We ran r2SCAN on RbTl(SeO$_4$)$_2$ (#148) and found that its basal-plane hole effective mass is 5.8 mₑ and its effective mass of holes in the c direction is 3.9 mₑ.